crystal; space group; method; result
Ag3SiP7; P2_1/m; HSE06+SOC; "undoped conductivity over relaxation time (600 K) 0.00059 ×10¹⁸ per Ω m s; undoped conductivity over relaxation time (900 K) 0.024 ×10¹⁸ per Ω m s"
stannite AZTS; -; HSE06+SOC; undoped conductivity over relaxation time (900 K) 0.0017 ×10¹⁸ per Ω m s